Calculated properties

According to r²SCAN, Fe4B3 (No. 15) has a shortest B–B bond length of 1.80 Å and a Fe–B nearest-neighbor distance of 2.04 Å.
According to r2SCAN+rVV10, Cs2MgCd2Te4 (No. 12) has an energy above the convex hull of 38 meV per atom, an energy of cohesion of 2.74 eV per atom, a theoretical density of 5.25 g/cm3 and an E_form (SOC) of -0.947 eV per atom.
According to r2SCAN+rVV10, GaAl2Te3 (No. 12) has an elastic modulus c11 of 28.1 GPa, an elastic modulus c12 of 16.9 GPa, an elastic modulus c13 of 11.0 GPa, an elastic modulus c22 of 75.5 GPa, an elastic modulus c23 of 8.9 GPa and an elastic modulus c33 of 56.8 GPa.
At the r²SCAN level, SrTeF6 (C2/m) shows a m_e* of 2.90 m_0.